Simulation summary

At the RPBE level, La4FeSb2Se10 (Pbcm) (remark: in its own antiferromagnetic order) shows a magnetic moment per formula unit of 0.00 μB.

According to r²SCAN, BaCuO2 (Cmcm) has a magnetic moment per formula unit of 0.00 μB.

At the r2SCAN+rVV10 level, TlB3O6 (C2) shows a net moment of 0.00 μB/formula unit.

According to r²SCAN, RbPd2P2 (I4/mmm) has a net moment of 0.00 μB/formula unit.

At the r2SCAN+rVV10 level, MgWMo2Se6 (P-1) shows a net magnetic moment of 0.00 μB per formula unit.

According to r2SCAN+rVV10, LiCuNbBr7 (P1) has a total magnetic moment of 0.00 μB/formula unit.

At the LDA level, RhCo (P2/m) (remark: another spin order may be lower) shows a magnetic moment of 1.68 μB/formula unit.

According to PBEsol, KLuFeCl6 (P312) (remark: another spin order may be lower) has a total spin moment per formula unit of 4.00 μB.

At the r2SCAN+rVV10 level, CdI2-type GeS2 shows a magnetic moment of 0.00 μB/formula unit.

According to r2SCAN+rVV10, AgTaF8 (P-1) has a total magnetic moment of 0.00 μB/formula unit.

According to r²SCAN, CaMgOs2Si2 (P4mm) has a net magnetisation of 0.00 μB per formula unit.

According to sX-LDA, VP2S6 (R3) (remark: another spin order may be lower) has a total magnetic moment of 1.00 μB per formula unit.